Calculated properties

According to r²SCAN, w-BN (space group P63mc) has a unit-cell volume of 23.58 Å³, a number of atoms in the cell of 4 and a volume per atom of 5.896 Å³.